Crystal; Symmetry; System; Theory; Result
cadmium iridium bromide CdIrBr6; C2/m; -; r2SCAN+rVV10; "electron mass (along b) 4.7 m_e; electron mass (along a) 6.5 m_e"
La2Zr2O5S2; I4/mmm; at 600 K; r2SCAN; "lattice thermal conductivity (a) 4.6 W/(m K); lattice thermal conductivity (b) 4.6 W/(m K); lattice thermal conductivity (c) 2.2 W/(m K)"
LaRh3Si2; P6/mmm; (11-21) surface, ending in half a plane of Rh over LaRh2Si2; r2SCAN; tensile surface stress averaged over directions 2.3 N/m
ScRu3Al2 intermetallic; Cmmm; (311)-oriented surface; RPBE; adsorption energy of N by RPBE -0.97 eV